Calculated properties

crystal & symmetry & functional & volume [Å³ per atom] \\
\hline
TaCuNiAl & P4mm, No. 99 & DFT (PBEsol) & 13 \\